Calculated properties

At the r²SCAN level, Cd2ZnTeO6 (R3) shows a shortest Te–O bond length of 1.93 Å, a shortest Zn–O bond length of 2.06 Å and a shortest Cd–O bond length of 2.20 Å. According to r2SCAN+rVV10, C6H18O6OsP3S6 (C2/c) has a shortest H–C bond length of 1.09 Å, a shortest C–O bond length of 1.44 Å, a shortest P–O bond length of 1.58 Å, a shortest P–S bond length of 2.00 Å and a shortest Os–S bond length of 2.36 Å.